| formula | space group | functional | volume [Å³/atom] |
|---|---|---|---|
| RbMgP | P4/nmm, No. 129 | r²SCAN+rVV10 | 26 |